r²SCAN gives NaCd2Sb5O14 (C2) a cell volume of 554.8 Å³, a number of atoms in the cell of 44 and a volume per atom of 12.61 Å³.

rVV10 predicts that orthorhombic germanium monosulfide has a cell volume (8 atoms) of 177.3 Å³.